Computed values

magnesium carbodiimide in R-3m / DD-r2SCANH / smallest vertical gap relative to the band gap E_g, both from DD-r2SCANH: 0.70 eV